Simulation summary

r2SCAN+rVV10 run on Ti6ZnSb (P-6m2) finished: volume of the conventional unit cell (Z = 1) = 134.2 Å³
PET-OMat-S (machine-learned potential) run on NbPtGe (P21/m) finished: cell volume V (Z = 2) = 99.36 Å³
r2SCAN meta-GGA run on Ti2Mn3Ge (R-3m) finished: unit-cell volume (hexagonal axes, Z = 3) = 256.5 Å³, volume per atom = 14.25 Å³
TM run on NaSrSb (F-43m) finished: conventional cell volume (Z = 4) = 436.1 Å³